DFT results

With DFT-r2SCAN, we obtain for Mn4Ru2TlTe2 (space group P4/nmm) a largest atomic moment of 3.97 μB, a magnetisation of 0.00 T, a size of the spin polarisation at Fermi level of 0.0 % and a lead of parallel spins over the best other order of -156 meV per magnetic atom.